Simulation summary

| compound | space group | theory | HSE06+SOC band gap [eV] | VB-edge spin splitting Δv from HSE06 [meV] | linear-in-k spin-splitting parameter of the valence band edge from HSE06 [eV Å] | relative weight of the Rashba component in the HSE06 valence-band-edge spin texture [%] | HSE06 spin splitting at the conduction band minimum [meV] | linear-in-k spin-splitting parameter of the conduction band edge from HSE06 [eV Å] |
|---|---|---|---|---|---|---|---|---|
| ZrInCuSe2S | Cmcm | HSE06 with spin-orbit coupling | 0.58 | 0.000 | 0.00 | 0.00 | 0.000 | 0.00 |